First-principles data

Q: What does r2SCAN give for CuScHfSe4 (Imma)?
A: The calculated band gap is 0.00 eV.

Task: estimate the r2SCAN result for LiCuU2O2Se2 (P-4m2).
Answer: calculated band gap 0.78 eV

Q: What does r2SCAN give for Sc4SeS2 (R-3m)?
A: The calculated band gap is 0.00 eV.

Q: What does HSE06 give for RbAl(SeO3)(SeO4) (R-3m)?
A: The calculated band gap is 4.78 eV.

Q: What does GW (G0W0 from r2SCAN) give for Rb2AgVS4 (Fddd)?
A: The calculated band gap is 2.80 eV.

Q: What does HISS+SOC give for AlInGa2As3Sb (Amm2)?
A: The calculated band gap is 0.59 eV.

Task: estimate the PBEsol result for Y3Sc2InN6(100) surface (C2/m) (slab thickness = 10.0 Å).
Answer: calculated band gap 0.73 eV

Q: What does r2SCAN give for Pb4SnSeTe4 (I4/mmm)?
A: The calculated band gap is 0.63 eV.

Q: What does HSE06 give for ordered Ge0.25Si0.75 (Pmma)?
A: The calculated band gap is 0.87 eV.

Q: What does BLYP give for Al2SSe2 (I41md) (ε_[110] = -3.6%, uniaxial)?
A: The calculated band gap is 2.69 eV.

Q: What does r2SCAN+rVV10 give for C13H8Br2O (Ccc2)?
A: The calculated band gap is 2.99 eV.

Task: estimate the DD-RSH-CAM result for CaSb2S3O (Cm).
Answer: calculated band gap 2.47 eV

Q: What does HSE06 give for KRu(SO4)2 (C2/m)?
A: The calculated band gap is 2.42 eV.

Q: What does HSE06 give for ErHBr2 (R3m) (remark: 4f levels left out)?
A: The calculated band gap is 4.67 eV.

Task: estimate the HSE06 result for FeNiRhGa (F-43m).
Answer: calculated band gap 0.00 eV

Task: estimate the r2SCAN result for Ca3C3S (Cm).
Answer: calculated band gap 1.42 eV

Q: What does PBEsol give for PbSi5C4Ge2 (P3m1)?
A: The calculated band gap is 0.00 eV.

Q: What does HISS give for Ba3SrPb2S8 (C2) (on the lattice of Ba3SrSn2S8)?
A: The calculated band gap is 3.17 eV.

Q: What does HSE06 give for Fe2Ni8Sn (C2/m)?
A: The calculated band gap is 0.00 eV.

Task: estimate the HSE06 result for Y2Al3InN6 (P1).
Answer: calculated band gap 3.35 eV

Q: What does B3PW91 give for PbSi5 (C2/m) (+1.2% biaxial strain parallel to (001))?
A: The calculated band gap is 1.05 eV.

Q: What does r2SCAN give for KBaInWO6 (F-43m)?
A: The calculated band gap is 3.50 eV.

Task: estimate the HSE06 result for a (11-20) film of NiAuSnSb (about 10 Å thick (on the ordered crystal's own axes)).
Answer: calculated band gap 0.00 eV

Task: estimate the PBEsol+D3(BJ) result for ordered Cs1.5Rb0.5Se (P-4m2).
Answer: calculated band gap 1.67 eV

Q: What does PBEsol give for CaMnF6 (R-3m)?
A: The calculated band gap is 2.19 eV.

Task: estimate the LDA result for ordered Ba0.25Sr0.75O (Pm-3m) (under an applied pressure of 4 GPa).
Answer: calculated band gap 2.21 eV

Task: estimate the revTPSS result for ZrIr2Au (P4/mmm) (ε_[001] = +1%, uniaxial).
Answer: calculated band gap 0.00 eV

Q: What does r2SCAN give for tetragonal yttrium dicarbide (I4/mmm)?
A: The calculated band gap is 0.00 eV.
As measured, it has a band gap of 0 eV (CaC2 type (C11a), body-centred tetragonal, a metal, no gap).

Q: What does r2SCAN give for Ti4Co3Ir (R-3m)?
A: The calculated band gap is 0.00 eV.

Q: What does HSE06 give for Sr4NbVO8 (Cmmm)?
A: The calculated band gap is 2.40 eV.

Task: estimate the HSE06 result for C11H9CdN7O4 (P-1).
Answer: calculated band gap 4.14 eV

Q: What does PBEsol+DMFT give for Hf3Mn2Ag (P4/mmm)?
A: The calculated band gap is 0.00 eV.